DFT results

[r²SCAN+rVV10] Ca10Bi4O3 (I4/mmm): CIELAB lightness L* = 56, CIELAB a* = -5, CIELAB yellow-blue coordinate b* = -12, colour coordinate C* (CIELAB) = 13
[PBEsol] Ba2PdGa (R3m): Debye temperature from elastic wave velocities = 100.0 K
[r²SCAN+rVV10] P4/nmm BiOBr(001)/I-42m Cu2CdSiTe4(001) interface: interface separation energy = 0.21 J/m^2, shortest film–substrate distance = 3.17 angstrom
[r²SCAN+rVV10 with HSE06 band edges] R-3m NaLuS2(10-14)/Pm-3m SrZrO3(110) heterointerface: valence band step from SrZrO3 to NaLuS2 = 1.76 eV, conduction band step from SrZrO3 to NaLuS2 = 0.162 eV
[PET-OMat-S (machine-learned potential)] Co3Rh3Mo2 (Amm2) (remark: without LO-TO splitting): maximum zone-center phonon frequency (no LO-TO splitting) = 265 cm^-1
[r2SCAN] Sn4Au3U3 (I-43d): absolute local spin moment on U including SOC = 2.31 μ_B
[r²SCAN+SOC] Sr3Ge2N2 (P2_1/m) (remark: The undoped crystal's own electrons and holes change the coefficient by 10 μV/K or more up to 10²¹ per cm³ at 300 K, up to 10²¹ at 600 K and up to 10²¹ at 900 K, and the second set's often at heavier doping and lower temperature too. Those values, of which some even have their sign reversed, hang on the overlap, and on giving electrons and holes the same relaxation time. r2SCAN can close a real gap. HSE06 gives these bands no gap): carrier concentration n = p in the undoped material at 300 K = 3.7e+21 per cm³, carrier concentration n = p in the undoped material at 600 K = 3.6e+21 per cm³, carrier concentration n = p in the undoped material at 900 K = 3.6e+21 per cm³
[LDA] trigonal BaSi2 (P-3m1): mean density of states in a window of roughly ±0.4 eV centred on E_F = 0.352 states/eV per atom